DFT results

According to AM05, Ca2Ir4GaSi3 (P-4m2) has a unit cell volume (Z = 1) of 167.5 Å³. According to r2SCAN, Li3PS2Se2 (Fmm2) has a unit cell volume of 673.8 Å³ and a number of atoms in the cell of 32. According to HSE06, Ni2C (I4/mcm) (remark: doubtful) has a unit cell volume (12 atoms) of 107.3 Å³. At the r2SCAN level, WRe3C2 (P-3m1) shows a unit cell volume (12 atoms) of 140.4 Å³ and a volume per atom of 11.70 Å³. At the PBE+U level, O3-Na3SbNi2O6 shows a unit cell volume of 269.5 Å³ and a number of atoms in the cell of 24. At the HSE06 level, CdGa4Bi4O (R3m) shows a unit cell volume (hexagonal axes) of 868.6 Å³ and a number of formula units Z of 3. At the PBEsol level, TeGeO4 (Cmmm) shows a unit cell volume of 142.7 Å³ and a number of atoms in the cell of 12. According to LDA, MoRu2Co (P4/mmm) has a unit cell volume of 50.95 Å³ and a number of formula units Z of 1. At the PBE level, antifluorite Cu2Se (Fm-3m) shows a unit cell volume of 199.2 Å³, a number of formula units Z of 4 and a volume per atom of 16.60 Å³. According to r2SCAN+rVV10, FeAu5 (Cmmm) has a unit cell volume of 199.3 Å³ and a number of formula units Z of 2. At the SevenNet-0 (machine-learned potential) level, TaWMo2P4 (Cm) shows a unit cell volume of 238.3 Å³ and a number of formula units Z of 2. According to PBE, zirconium(IV) selenide (ZrSe2) (P42/nmc) has a unit cell volume (6 atoms) of 147.8 Å³. At the HSE06+D3 level, C6H8O4 (P1) shows a unit cell volume (18 atoms) of 157.2 Å³. According to PET-OMat-S (machine-learned potential), Cd2HgS2Te (Cm) has a unit cell volume (Z = 2) of 354.4 Å³. According to r2SCAN+D3(BJ), C24H15F6O8AsS8 (P-1) has a unit cell volume of 702.3 Å³ and a number of formula units Z of 1. At the r2SCAN level, SrTaN2 (P63/mmc) shows a unit cell volume (8 atoms) of 104.9 Å³ and a volume per atom of 13.11 Å³. According to GFN1-xTB (tight binding), Cu2ZnI3Cl (Cm) has a unit cell volume (14 atoms) of 427.2 Å³. According to r2SCAN+U+rVV10, Cs2CrCl4F2 (C2/m) has a unit cell volume (18 atoms) of 485.3 Å³. According to r2SCAN, TaMoC (P4/nmm) has a unit cell volume of 77.10 Å³ and a number of atoms in the cell of 6. According to r2SCAN, LaGaSi (I41md) has a unit cell volume (Z = 4) of 269.3 Å³. At the r2SCAN+rVV10 level, NiB12H12 (C2/c) shows a unit cell volume (Z = 4) of 924.0 Å³. According to HSE06, Rh2CuSn (I4/mmm) has a unit cell volume of 116.0 Å³ and a number of formula units Z of 2. According to r2SCAN, Ra2CuCd (R3m) has a unit cell volume (hexagonal axes) of 528.0 Å³, a number of formula units Z of 3 and a volume per atom of 44.00 Å³. At the r2SCAN level, ZrCo2Ge3 (I4/mmm) shows a unit cell volume of 363.5 Å³ and a number of atoms in the cell of 24.